PBE+D3(BJ) run on ordered AlAs₀.₅Sb₀.₅ in P4̄m2 (remark: without LO-TO splitting) finished: highest optical phonon frequency at Γ = 360 cm-1
a learned potential, on slabs that it relaxed and DFT didn't run on B2 NiAl in Pm-3m finished: weighted surface energy ⟨γ⟩ from the Wulff construction (slabs optimised with an ML potential, not with DFT) = 1.94 J/m², surface area share of the dominant form in the equilibrium morphology (slabs relaxed by ML potential, not DFT) = 97 %, Wulff shape flatness (MLIP-relaxed slabs, no DFT relaxation) = 1, elongation of the equilibrium crystal shape from slabs relaxed with a machine-learned potential rather than DFT = 1, equilibrium morphology sphericity (slabs optimised by ML potential, not by DFT) = 0.91
DFT (PBEsol) run on Ni₃Sn₂Te₂ in R3̄m finished: volume = 18.6 Å3/atom
DFT (PBE) run on Ag2Cu3NiSn2 in Pm, -3% biaxial strain in the (100) plane finished: longest Sn bond length in the first coordination shell = 3.263 Å, out-of-plane strain normal to (100) = 5.263 %
HSE06@PBE run on Tl3AsS3 in R3m, +2% biaxial strain in the (11-20) plane, other dimensions held finished: calculated VBM–CBM gap = 1.50 eV
r2SCAN+rVV10 run on NaAlF₄ in Cmcm finished: lowest optical phonon frequency at Γ = -21 cm-1, maximum zone-center phonon frequency with LO-TO splitting = 760 cm-1
DFT (PBEsol) run on bcc Li finished: unit-cell edge length a = 3.435 Å, D_calc = 0.569 g cm⁻³, mean nearest-neighbor separation = 2.975 Å; vs experimental value: a = 3.51 Å (bcc, 298 K), density 0.534 g/cm³ (bc cubic, 293 K)
DFT (r2SCAN) run on CaC2-type BaO₂, +2.4% biaxial strain in the (001) plane finished: wavenumber of the lowest-lying optical phonon at the Brillouin zone centre (negative if imaginary) = 130.3 cm-1
PW91 run on hcp Ge, (0001) slab, 10.0 Å film finished: calculated VBM–CBM gap = 0.00 eV
DFT (r2SCAN) run on Ni3GaSb in P-6m2 finished: volume = 13.8 Å3/atom
DFT (r2SCAN) run on KHoS₂ in R3̄m, temperature: 300, carriers: holes, doping: 19 finished: AMSET hole mobility along the second-best axis at room temperature = 22 cm²/Vs, Fröhlich scattering fraction for holes in the impurity-free crystal at room temperature = 96 %, hole mobility at p = 10¹⁹ cm⁻³ and 300 K (AMSET) = 21 cm²/Vs, electrical conductivity σ computed with AMSET for 10¹⁹ cm⁻³ hole doping at room temperature = 34 S/cm, deformation potential E_def of the valence band = 2.6 eV
DFT (r2SCAN) run on RuCuZn₂ in Fm3̄m finished: D_calc = 9.53 g cm⁻³, atomization energy per atom = 3.34 eV/atom, density of states at the Fermi energy = 0.25 per eV per atom
DFT (r2SCAN) run on BaCo2S2 in I4/mmm (remark: the magnetic order is undecided) finished: net magnetic moment μ = 0.80 μB per atom
DFT (PBEsol) run on CaCN₂ in R3̄m finished: hole effective mass (harmonic mean over directions) = 0.821 m0, Voigt–Reuss–Hill shear modulus = 19.58 GPa, VRH-averaged elastic modulus E = 54.02 GPa, C11 = 103.0 GPa, C12 = 38.44 GPa
B3LYP run on galena (PbS) in Fm3̄m, +2.4% biaxial strain in the (001) plane finished: calculated VBM–CBM gap = 1.58 eV; vs experimental value: unstrained PbS (Fm-3m): band gap 0.41 eV (bulk)
r2SCAN+D4 run on ordered WSe₁.₅S₀.₅ in P6̄m2 finished: D_calc = 8.75 g cm⁻³, energy above the convex hull of competing phases = 9 meV per atom